Calculated properties

antiperovskite Sr3NSb was studied in WC, where its volume equals 27.2 Å³ per atom.
LaCuSb2 (P4/nmm) was studied in r2SCAN+rVV10, where its volume equals 24.8 Å³ per atom.